r²SCAN gives YNi4Sn12 [Im-3] a unit cell volume (Z = 2) of 766.0 Å³.
r2SCAN+SOC gives hafnium nickel phosphide (HfNiP) [P-6m2] a unit cell volume (Z = 1) of 42.97 Å³.
optPBE-vdW gives tantalum telluride (Ta8Te3) [R-3m] a unit cell volume (hexagonal axes, 33 atoms) of 669.4 Å³.
PET-OMat-S (machine-learned potential) predicts that intermetallic Gd3CoSn [Pm-3m] has a unit cell volume of 136.7 Å³, a number of atoms in the cell of 5 and a volume per atom of 27.34 Å³.